Computed values

* Na3NdY2S6 (C2/m): DFT (r2SCAN) (remark: 4f levels left out) convex hull distance ΔE_hull 4 meV per atom, calculated density 3.47 g/cm³
* AgZnNiF6 (No. 15): r²SCAN+U convex hull distance ΔE_hull 32 meV per atom, calculated density 5.08 g/cm³
* ZnInSbF6 (P3): r²SCAN+rVV10 convex hull distance ΔE_hull 199 meV per atom, cohesive energy (E_coh) 3.69 eV/atom, calculated density 4.76 g/cm³, ΔHf (incl. SOC) -2.301 eV/atom
* B4C (boron carbide) (No. 1): DFT (r2SCAN) convex hull distance ΔE_hull 103 meV per atom, cohesive energy (E_coh) 6.50 eV/atom, calculated density 2.45 g/cm³; vs experiment: B4C (R-3m): density 2.52 g/cm³ (pore-free); B4C (rhombohedral, R-3m): cohesive energy 6.36 eV per atom (atomization energy from thermochemical data at 298 K)
* TlCuPSe3 (No. 14): DFT (r2SCAN) convex hull distance ΔE_hull 0.0 meV per atom, cohesive energy (E_coh) 3.14 eV/atom, calculated density 5.78 g/cm³, ΔHf (incl. SOC) -0.290 eV/atom
* NaZr2TiF11 (No. 12): r²SCAN+U convex hull distance ΔE_hull 12 meV per atom, calculated density 3.46 g/cm³
* KLi2Cu3As2 (R-3m): DFT (r2SCAN) convex hull distance ΔE_hull 38 meV per atom, cohesive energy (E_coh) 3.10 eV/atom, calculated density 4.12 g/cm³
* Li2SnF6 (lithium hexafluorostannate) (No. 162): DFT (r2SCAN) convex hull distance ΔE_hull 0.0 meV per atom, cohesive energy (E_coh) 4.29 eV/atom, calculated density 4.28 g/cm³, ΔHf (incl. SOC) -2.988 eV/atom
* LiCuScF6 (No. 102): r²SCAN+U convex hull distance ΔE_hull 22 meV per atom, calculated density 3.70 g/cm³
* Pd(AsF6)Br (No. 1): r²SCAN+rVV10 convex hull distance ΔE_hull 92 meV per atom, cohesive energy (E_coh) 3.34 eV/atom, calculated density 4.51 g/cm³
* Li2NiP2O7 (No. 4): r²SCAN+U convex hull distance ΔE_hull 9 meV per atom, calculated density 3.06 g/cm³
* Sr2TmNbO6 (Imm2): DFT (r2SCAN) (remark: 4f levels left out) convex hull distance ΔE_hull 53 meV per atom, calculated density 6.23 g/cm³
* Mg2MnMoO6 (P1): r²SCAN+U convex hull distance ΔE_hull 50 meV per atom, calculated density 4.67 g/cm³
* BaAs2O6 (P63/mcm): DFT (r2SCAN) convex hull distance ΔE_hull 0.0 meV per atom, cohesive energy (E_coh) 4.67 eV/atom, calculated density 5.23 g/cm³
* MnInO3 (indium manganite) (No. 185): r²SCAN+U convex hull distance ΔE_hull 0.0 meV per atom, calculated density 6.25 g/cm³
* Ba2CeZnS5 (No. 36): r²SCAN+rVV10 convex hull distance ΔE_hull 10 meV per atom, cohesive energy (E_coh) 4.89 eV/atom, calculated density 4.53 g/cm³
* Fr2Zn3I8 (Cm): r²SCAN+rVV10 convex hull distance ΔE_hull 1 meV per atom, calculated density 5.19 g/cm³, ΔHf (incl. SOC) -1.013 eV/atom
* Ba5Os2O9Br2 (P63/mmc): DFT (r2SCAN) convex hull distance ΔE_hull 0.0 meV per atom, cohesive energy (E_coh) 5.39 eV/atom, calculated density 5.92 g/cm³, ΔHf (incl. SOC) -2.356 eV/atom
* Rb3CdZn2F9 (No. 164): DFT (r2SCAN) convex hull distance ΔE_hull 1 meV per atom, cohesive energy (E_coh) 3.73 eV/atom, calculated density 5.00 g/cm³
* Na2CaZrSe4 (No. 10): r²SCAN+rVV10 convex hull distance ΔE_hull 26 meV per atom, cohesive energy (E_coh) 4.37 eV/atom, calculated density 4.23 g/cm³
* ZnZrCl6 (No. 163): r²SCAN+rVV10 convex hull distance ΔE_hull 8 meV per atom, cohesive energy (E_coh) 3.82 eV/atom, calculated density 3.09 g/cm³
* VO2 (vanadium dioxide) (No. 15): r²SCAN+U convex hull distance ΔE_hull 66 meV per atom, calculated density 4.06 g/cm³; vs experiment: VO2 (P21/c): density 4.65 g/cm³ (specific gravity)
* In2AlF5 (No. 15): r²SCAN+rVV10 convex hull distance ΔE_hull 42 meV per atom, cohesive energy (E_coh) 4.54 eV/atom, calculated density 4.88 g/cm³
* LaI2Cl (No. 63): r²SCAN+rVV10 convex hull distance ΔE_hull 29 meV per atom, cohesive energy (E_coh) 4.23 eV/atom, calculated density 4.89 g/cm³, ΔHf (incl. SOC) -2.102 eV/atom